Within HSEsol+SOC, GaAl3P2Sb2 (Cm) is found to have a CBM effective mass of 0.25 mₑ. Ra2DyNbO6 (Fm-3m) was studied in HSE06 with spin-orbit coupling where it matters, over all directions (remark: without spin-orbit coupling), where its CBM effective mass equals 0.71 mₑ. Within MS0, GaAl4BP6 (Cm) is found to have a CBM effective mass of 0.39 mₑ. KTlI2 (R3m) was studied in WC, where its CBM effective mass equals 0.35 mₑ.